Computed values

With DFT-PBE, we obtain for ScAu2 (space group I4/mmm, No. 139) a conventional cell volume of 112.0 Å³ and a number of atoms in the cell of 6.